- Cs4Au6S5 (space group P31m): r2SCAN+rVV10 electron density of states mass 1.1 m_e, effective density of conduction states at 300 K 2.9e+19 per cm³, distance to the next conduction band 0.39 eV, hole mass 5.8 m_e, hole density of states mass 7.6 m_e, effective density of valence states at 300 K 5.3e+20 per cm³
- Bi2 Eu3 (space group R$\bar{3}$c): PBEsol elastic constant C33 20.10 GPa, elastic constant C44 3.98 GPa, largest spin moment on one atom 6.884 μB, Poisson's ratio (Hill average) 0.410, longitudinal speed of sound in a polycrystal 2.051 km/s, transverse speed of sound in a polycrystal 0.802 km/s
- LiPtRhO4 (space group Imma): HSE06 theoretical band gap 2.82 eV
- Al1 In1 Se6 Zn3 (space group R3): r2SCAN+rVV10 hole mass (in the ab plane) 2.6 m_e, hole mass (along c) 0.30 m_e
- Br6 Cu1 I2 Tl1 (space group P$\bar{1}$): r2SCAN+rVV10 nearest neighbours (Cu–Br) 2.40 Å, nearest neighbours (I–Br) 2.70 Å, nearest neighbours (Tl–Br) 2.89 Å
- VF2 (space group P42/mnm): r2SCAN+U+rVV10 energy of formation -3.00 eV per atom
- Ca5 Cu2 Sn5 (space group Immm): r2SCAN plasma frequency 3.46 eV, rms Fermi velocity 5.34 ×10⁵ m/s, resistivity times mean free path 23.7 ×10⁻¹⁶ Ω m², lowest plasma frequency 3.38 eV, highest plasma frequency 3.55 eV, resistivity times mean free path along best axis 22.9 ×10⁻¹⁶ Ω m²
- Cr$_x$Zr$_{1-x}$N (x = 0.25) (space group Fm$\bar{3}$m), chemically disordered alloy: r2SCAN energy of formation -1.59 eV per atom
- La1 Pu2 Rb3 Se6 (space group C2/m): r2SCAN+rVV10 effective density of valence states at 300 K 2.9e+19 per cm³, distance to the next valence band of its spin 0.03 eV, distance to the valence top of the other spin 1.26 eV
- Y2Zr2Se7 (space group C2/m): optPBE-vdW hole mass (harmonic mean over directions) 0.541 m_e
- amorphous Zr58La42 oxide: r2SCAN+rVV10 (remark: a learned potential made the glass) harmonic heat capacity (500 K) 0.455 J/(g K), harmonic heat capacity (600 K) 0.467 J/(g K)
- CdI2-type GeTe$_2$, neutral vacancy on the Ge sublattice, Ge-rich: r2SCAN+rVV10 defect formation energy 1.26 eV
- YGaSi (space group Imma): r2SCAN electrons per atom (filled shells, Y 4d) 2.2, band centre from the Fermi level (filled shells, Y 4d) -2.58 eV, electrons per atom (filled shells, Ga 4s) 0.9, band centre from the Fermi level (filled shells, Ga 4s) -7.96 eV, electrons per atom (filled shells, Ga 4p) 2.4, band centre from the Fermi level (filled shells, Ga 4p) -3.51 eV
- C1 Te5 Y6 (space group C2/m): r2SCAN+rVV10 states at the Fermi level per eV per atom of its element (Y 4d) 1.00, states at the Fermi level per eV per atom of its element (C 2p) 0.045, states at the Fermi level per eV per atom of its element (Te 5s) 0.006, states at the Fermi level per eV per atom of its element (Te 5p) 0.073
- La2SnTe5 (space group Pbam): r2SCAN+rVV10 energy of formation -1.26 eV per atom
- vertical Mo$_x$W$_{1-x}$Te$_2$ (x = 0.25)/WSe$_2$ heterostructure of monolayers: r2SCAN+rVV10 with HSE06 band edges electron barrier from the lower sheet into the upper -0.115 eV